Calculated properties

- SrZrN2 [R-3m]: r²SCAN Δa/a_0 in percent at a ΔV/V_0 of 1% 0.34, percentage change in lattice constant c for a volume change of 1% 0.32
- Pa2NHSe2 [Ibam]: r²SCAN charge-current spin polarization P_j 50 %
- CsMoS2O8 [P-3]: HSE computed lowest direct bandgap 4.75 eV
- AlSb [P42/mnm]: r2SCAN+rVV10 enthalpy of formation -0.2 eV/atom; vs observed: AlSb (F-43m): formation enthalpy -50.2 kJ/mol